Computed values

PW91 predicts that KCdCl₃ (potassium trichlorocadmate) (Pm-3m, No. 221) has a unit-cell volume (5 atoms) of 145.1 Å³.

DFT-LDA gives GaB₅As₆ (Pmm2, No. 25) a unit cell volume (12 atoms) of 174.2 Å³ and a volume per atom of 14.52 Å³.

HISS gives Ta₃Pb (I-42m, No. 121) a cell volume V (32 atoms) of 630.2 Å³.

GGA-PBEsol gives cubic perovskite barium ruthenium trioxide (Pm-3m, No. 221) a unit cell volume of 62.91 Å³ and a number of atoms in the cell of 5.

HSE12s gives BaPtGaSn₂ (Fmm2, No. 42) a unit-cell volume (20 atoms) of 502.1 Å³.

HSE gives TaAuZn₂ (Cmmm, No. 65) a volume of the conventional unit cell of 127.7 Å³ and a number of formula units Z of 2.

PBE0 gives gallium(III) antimonide-I a unit-cell volume (Z = 4) of 230.5 Å³.

MACE-MPA-0 (machine-learned potential) gives Cs4Ag2PBi (Amm2) a unit cell volume (16 atoms) of 653.2 Å³.

PET-MAD-S 1.6 (machine-learned potential) predicts that SrZn2Sb2 (P-3m1) has a volume of the unit cell of 135.9 Å³ and a number of atoms in the cell of 5.

GGA-PBEsol gives NbCo2Al (P4/mmm) a unit cell volume of 49.68 Å³, a number of formula units Z of 1 and a volume per atom of 12.42 Å³.

GGA-PBEsol gives Ca2HgO2I2 (C2/m) a unit cell volume of 325.7 Å³ and a number of formula units Z of 2.

HSE predicts that hexagonal trisodium phosphide (P6₃/mmc, No. 194) has a volume of the conventional unit cell (8 atoms) of 184.4 Å³.

DFT-LDA gives AgAlSiTeSe₃ (P1, No. 1) a unit cell volume (Z = 1) of 170.3 Å³ and a volume per atom of 24.34 Å³.

GGA-PBEsol predicts that Na₂SnGeTe₄ (Fmm2, No. 42) has a cell volume (32 atoms) of 1160 Å³ and a volume per atom of 36.26 Å³.

GGA-PBE predicts that AuSb₂ (gold diantimonide) (Fm-3m, No. 225) has a cell volume (Z = 4) of 332.5 Å³ and a volume per atom of 27.71 Å³.

HSE gives LaAu₂Si₂ (I4/mmm, No. 139) a conventional cell volume of 200.5 Å³ and a number of atoms in the cell of 10.

r²SCAN gives ZrRu₂Sb (P4/mmm, No. 123) a volume of the conventional unit cell of 67.31 Å³, a number of formula units Z of 1 and a volume per atom of 16.83 Å³.

CHGNet 0.3.0 (machine-learned potential) gives HfZrTi₂O₈ (C2/m, No. 12) a unit cell volume of 283.7 Å³ and a number of formula units Z of 2.

r²SCAN predicts that Nb₂O₃ (diniobium trioxide) (R-3, No. 148) has a volume of the conventional unit cell (hexagonal axes, Z = 12) of 818.6 Å³.

HISS gives La₃YSc₄Sb₄ (I4mm, No. 107) a conventional cell volume of 665.3 Å³ and a number of formula units Z of 2.

GGA-PBEsol gives KAlSTe (Pmm2, No. 25) a unit cell volume of 126.2 Å³ and a number of formula units Z of 1.

r²SCAN gives SiSbAs (Pbam, No. 55) a unit cell volume of 661.4 Å³, a number of formula units Z of 8 and a volume per atom of 27.56 Å³.

r²SCAN predicts that NaBi₃O₂(AsO₄)₂ (P1, No. 1) has a volume of the unit cell of 236.2 Å³, a number of atoms in the cell of 16 and a volume per atom of 14.76 Å³.

revTPSS predicts that AlB2-type tungsten diboride has a volume of the conventional unit cell (Z = 1) of 26.17 Å³ and a volume per atom of 8.725 Å³.